Calculated properties

We ran r²SCAN+rVV10 on Nb₆Mg₃O₁₁ (P3̄m1) and found that its formation energy from the elements is -2.73 eV atom⁻¹.
When Ti24Mo8C24N (Pm) (no spin) is calculated with DFT (r2SCAN), the formation energy from the elements is -0.80 eV atom⁻¹.
When Au₂PdSb₆ (P3̄1m) is calculated with r²SCAN+rVV10, the formation energy from the elements is -0.09 eV atom⁻¹.
When MgCd₄Se₄Te (Imm2) is calculated with r²SCAN+rVV10, the formation energy from the elements is -0.80 eV atom⁻¹.
We ran DFT (PBEsol) on Hg₅Cd₃Te₈ (R3m) and found that its formation energy from the elements is -0.23 eV atom⁻¹.
When Ta4Fe3Ru (P4/mmm) is calculated with DFT (r2SCAN), the formation energy from the elements is -0.15 eV atom⁻¹.
We ran DFT (r2SCAN) on SnTa₅ (Cmmm) and found that its formation energy from the elements is -0.05 eV atom⁻¹.
When Pb₅SrSe₆ (C2/m) is calculated with PET-OMat-S (machine-learned potential), the formation energy from the elements is -0.81 eV atom⁻¹.